DFT results

Formula; Symmetry; Functional; Result
Mg2Zn2Sn; Cmmm; r²SCAN; states at Fermi level with spin-orbit coupling 0.32 per eV per atom
CuMgSnS4; Imma; r²SCAN; bulk modulus 74 GPa